{"compound": "Ce₄CBr₂Cl₃", "space_group": "C2/m, no. 12", "method": "r2SCAN+U", "energy above the convex hull [meV atom⁻¹]": 0.0, "electronic DOS g(EF) [per eV per atom]": 0.26, "unrenormalized Sommerfeld coefficient γ0 [mJ/(mol K²)]": 6.2, "density [g/cm^3]": 4.94}
{"compound": "Zn₂Ag₄Zr₃", "space_group": "Cccm, no. 66", "method": "r2SCAN+rVV10, quasi-harmonic to first order, at constant pressure, with the electrons' part, if any", "CP (r²SCAN, T = 300 K) [J/(mol K)]": 223.2}
{"compound": "NiPd4Se", "space_group": "C2/m", "system": "on the lattice of Pd4PtSe", "method": "PBEsol+DMFT", "Sommerfeld parameter γ [mJ/(mol K²)]": 20.634}
{"compound": "GaBiCl", "space_group": "P1̄, no. 2", "method": "r2SCAN+rVV10", "energy above the convex hull [meV atom⁻¹]": 50, "atomization energy per atom [eV/atom]": 2.88, "electronic DOS g(EF) [per eV per atom]": 0.005, "unrenormalized Sommerfeld coefficient γ0 [mJ/(mol K²)]": 0.036, "density [g/cm^3]": 5.87, "E_form (SOC) [eV/atom]": -0.581}